PET-OMat-S (machine-learned potential) run on La3YAl4O12 (space group Im-3m) finished: unit cell volume (Z = 2) = 434.2 Å³
OFR2 run on ordered BaS₀.₅Se₀.₅ (space group P4/mmm) finished: unit cell volume = 134.1 Å³, number of atoms in the cell = 4, volume per atom = 33.52 Å³
r2SCAN run on spinel HgCr₂S₄ finished: volume of the unit cell (56 atoms) = 1095 Å³
PET-OMAD-S (machine-learned potential) run on ordered WGe₀.₅Si₁.₅ (space group Cm) finished: unit cell volume = 165.1 Å³, number of atoms in the cell = 12
LDA run on LiSc₂NbO₆ (space group R3) finished: conventional cell volume (hexagonal axes) = 330.7 Å³, number of formula units Z = 3
r2SCAN+rVV10 run on TlCl₂ (space group R3m) finished: volume of the conventional unit cell (hexagonal axes, Z = 6) = 712.8 Å³
PBEsol0 run on K₂Ga₂S₂TeSe (space group Pm) finished: unit cell volume = 251.3 Å³, number of atoms in the cell = 8
r2SCAN+rVV10 run on PaBiSb (space group P4/nmm) finished: cell volume = 168.9 Å³, number of atoms in the cell = 6, volume per atom = 28.15 Å³
r2SCAN run on coesite (SiO2) (space group C2/c) finished: conventional cell volume (Z = 16) = 549.6 Å³
MACE-MPA-0+D3(BJ) (machine-learned potential) run on Hg₇SeSTe₅ (space group Cm) finished: unit-cell volume (28 atoms) = 927.1 Å³
PBEsol run on Sc₂Zr₃C₄ (space group C2/m) finished: cell volume (Z = 2) = 255.1 Å³, volume per atom = 14.17 Å³
PBE run on CsTeSeO6 (space group Imma) finished: unit cell volume = 533.5 Å³, number of formula units Z = 4, volume per atom = 14.82 Å³
r2SCAN run on YRuZnH₆ (space group F4̄3m) finished: cell volume (36 atoms) = 316.4 Å³, volume per atom = 8.790 Å³
PET-OMat-S (machine-learned potential) run on Ru₂Ir₉Co (space group P4/mmm) finished: unit cell volume = 169.2 Å³, number of formula units Z = 1
MACE-MPA-0 (machine-learned potential) run on ramsdellite-type TiO₂ finished: unit cell volume = 142.8 Å³, number of formula units Z = 4, volume per atom = 11.90 Å³
SCAN run on MgTlO₆Cl (space group P312) finished: unit cell volume = 97.10 Å³, number of formula units Z = 1